Computed values

Ag1 Al1 S4 Sb1 (space group Imma, #74) by r2SCAN meta-GGA → colour parameter L* 57, redness (a*) 0.00, yellowness (b*) -6, colour coordinate C* (CIELAB) 6
Ag2 Ge1 S3 (space group Cmc2$_{1}$, #36), S-site P, 4a site at x = 0, y = 0.36, z = 0.83, growth conditions giving the lowest defect formation energy by r²SCAN with HSE06 band edges (remark: further charges may be stable) → defect formation energy E^f for a mid-gap Fermi level 0.50 eV
Cu1 Ge1 N1 O1 (space group Pmc2$_{1}$, #26) by r2SCAN meta-GGA → theoretical band gap E$_{g}$ 1.17 eV
hafnium niobium carbide (Hf$_{8}$NbC$_{6}$) (space group C2/m, #12) by r2SCAN meta-GGA (remark: doubtful: it includes the strain energy of another functional's geometry) → enthalpy of formation -0.93 eV/atom
potassium europium tantalum oxide (K$_{2}$EuTa$_{2}$O$_{7}$) (space group I4/mmm, #139) by r2SCAN meta-GGA → enthalpy of formation -3.00 eV/atom
S1 Se1 Te1 Y2 (space group C2/m, #12) by r²SCAN+rVV10 shifted to the HSE06 gap → 589 nm refractive index along an indicatrix axis inclined at 12° to a 2.80, n(589 nm) at 54° from c 2.96, refractive index n along [010] at λ = 589 nm 3.01
cadmium mercury telluride (CdHg$_{3}$Te$_{4}$) (space group I$\bar{4}$2m, #121), -1% (100) biaxial strain by HSE06 hybrid DFT → theoretical direct gap E$_{g}$,dir 0.293 eV, E(ε) − E(0) 1.147 meV/atom, mean in-plane stress σ$_{∥}$ (positive = tensile) -0.488 GPa
intermetallic Ru$_{2}$IrCuAl$_{2}$ (space group F222, #22) by DFT-LDA (remark: doubtful: it includes the strain energy of another functional's geometry) → enthalpy of formation -0.08 eV/atom
Rb2TiP2 (space group Ibam) by r²SCAN+rVV10 → mean Bader atomic volume of rubidium 30.3 Å3, mean Bader atomic volume of titanium 11.2 Å3, mean Bader atomic volume of phosphorus 42.2 Å3
titanium niobium silicide (Ti$_{2}$NbSi$_{6}$) (space group C222, #21) by r2SCAN meta-GGA → Im ε$_{inter}$ at ħω = 0.5 eV 41, Im ε$_{inter}$ at ħω = 0.75 eV 29, Im ε$_{inter}$ at ħω = 1 eV 23, Im ε$_{inter}$ at ħω = 1.25 eV 21, Im ε$_{inter}$ at ħω = 1.5 eV 20, Im ε$_{inter}$ at ħω = 2 eV 17
intermetallic TiRh$_{4}$Pt$_{4}$ (space group Cm, #8) by r2SCAN meta-GGA → enthalpy of formation -0.39 eV/atom
lithium lanthanum aluminum oxide (LiLa$_{4}$AlO$_{8}$) (space group Cmmm, #65) by r2SCAN meta-GGA → energy above the convex hull 9 meV/atom, E$_{coh}$ per atom 6.59 eV/atom, calculated density 6.57 g/cm^3
RhNiSi2 (space group P4mm) by r2SCAN meta-GGA → enthalpy of formation -0.57 eV/atom
intermetallic Y$_{2}$Pd$_{2}$Cu$_{15}$ (space group R$\bar{3}$m, #166) by r2SCAN meta-GGA → unscreened free-carrier plasma energy ħω_p 4.44 eV, lowest unscreened intraband plasma energy over electric-field directions 4.23 eV, energy of the lowest-lying plasmon 7.74 eV, plasmonic quality factor −ε$_{1}$/ε$_{2}$ at 633 nm 0.41, α$_{s}$ (opaque sample) 29 %, daylight transmittance of a 10 nm film 26 %
Mg2PtAu (space group P4/mmm) by r2SCAN meta-GGA → electronic DOS at the Fermi energy 0.25 per eV per atom
intermetallic Ba$_{3}$ZnIn$_{4}$ (space group Pmmn, #59) by r2SCAN meta-GGA → shear modulus 13.5 GPa, modulus of elasticity in tension 35.1 GPa, Poisson's ratio 0.30, calculated density 5.58 g/cm^3, bulk modulus 28.4 GPa, universal anisotropy factor A$_{U}$ 3.1